First-principles data

| Formula | Space group | Theory | Result |
|---|---|---|---|
| SrLaPt4 | C2/m | DFT (r2SCAN) | unit-cell volume 279.6 Å³; number of formula units Z 2 |
| BaSrV2O7 | C2 | r2SCAN+D3(BJ) | unit-cell volume (Z = 2) 375.2 Å³; volume per atom 17.06 Å³ |
| triclinic InGaAl5Sb6As | P1 | DFT (r2SCAN) | unit-cell volume (Z = 1) 406.3 Å³ |
| orthorhombic ScFeB4 | Pbam | DFT (PBE) | unit-cell volume (Z = 4) 207.1 Å³ |
| orthorhombic lithium metagermanate | Cmc2_1 | rigid-ion Morse (force field) | unit-cell volume (Z = 4) 263.9 Å³ |
| InAl2Sb3 | I-4m2 | DFT (r2SCAN) | unit-cell volume (Z = 2) 375.8 Å³; volume per atom 31.32 Å³ |
| orthorhombic Bi2SnS4 | Pnma | DFT (r2SCAN) | unit-cell volume (28 atoms) 731.6 Å³ |
| orthorhombic yttrium(III) oxide | Pbcn | LAK | unit-cell volume 289.5 Å³; number of atoms in the cell 20; volume per atom 14.48 Å³ |
| monoclinic Cu2AlGaI8 | C2 | DFT (PBEsol) | unit-cell volume (24 atoms) 853.2 Å³ |
| monoclinic Y2CoTi2N5 | C2/m | DFT (r2SCAN) | unit-cell volume (60 atoms) 676.2 Å³ |
| Pb5ZnS5Se | P2 | PET-OMAD-S (machine-learned potential) | unit-cell volume 309.8 Å³; number of formula units Z 1 |
| tetragonal germanium | I4/mmm | SevenNet-0 (machine-learned potential) | unit-cell volume 201.3 Å³; number of atoms in the cell 8 |
| monoclinic Ba2Ir2S5 | P2/c | DFT (r2SCAN) | unit-cell volume 412.2 Å³; number of formula units Z 2; volume per atom 22.90 Å³ |
| monoclinic Mg3Ga3N5 | P2/m | hybrid DFT (HSE06) | unit-cell volume (Z = 2) 259.6 Å³ |
| tetragonal AgIn2AsS2 | I-4m2 | DFT (r2SCAN) | unit-cell volume 310.8 Å³; number of atoms in the cell 12 |
| 1T-titanium(IV) selenide | - | DFT (LDA) | unit-cell volume 59.47 Å³; number of atoms in the cell 3 |
| tetragonal AgCuAl2Te4 | I-42m | hybrid DFT (HSE06) | unit-cell volume 466.0 Å³; number of formula units Z 2 |
| monoclinic C26H12Cl4GaTe14 | P2_1/m | r2SCAN+D3(BJ) | unit-cell volume (Z = 2) 2178 Å³; volume per atom 19.10 Å³ |
| anatase-type zirconium oxide | I4_1/amd | PET-OMAD-S (machine-learned potential) | unit-cell volume (Z = 4) 169.9 Å³ |
| tetragonal MnAu2GeS4 | I-4 | DFT (r2SCAN) | unit-cell volume (Z = 2) 346.1 Å³ |
| orthorhombic Ti3Sn | Cmcm | hybrid DFT (HSE06) | unit-cell volume 281.6 Å³; number of formula units Z 4 |
| In4GeS4 | Pa-3 | DFT (r2SCAN) | unit-cell volume (Z = 8) 1863 Å³ |
| monoclinic MoReS4 | Cm | PBE+D3(BJ) | unit-cell volume (12 atoms) 203.9 Å³ |
| cubic potassium niobium oxide | Pm-3m | hybrid DFT (HSE06) | unit-cell volume (Z = 1) 63.10 Å³ |